DFT results

formula  symmetry  system  functional  result
BiIn$_3$S$_6$  P2$_1$/m, #11  -  r2SCAN+rVV10  formation energy per atom -0.7 eV/atom
AsAuBaSr  F$\bar{4}$3m, #216  -  DFT (PBEsol)  cell volume per atom 28 Å^3/atom
PtRh$_5$  P$\bar{6}$2m, #189  constrained to the Pd$_5$Pt lattice  PET-OMat-S (machine-learned potential)  G$_H$ 59.28 GPa; VRH Young's modulus 158.0 GPa; C$_{11}$ 278.1 GPa; C$_{12}$ 83.67 GPa; C$_{13}$ 107.2 GPa; C$_{33}$ 266.3 GPa
ordered GaTe$_{0.375}$Se$_{0.5}$S$_{0.125}$  P1, #1  -  PBE0  calculated largest gap near E$_F$ 1.670 eV; calculated energy gap between occupied and unoccupied states 1.670 eV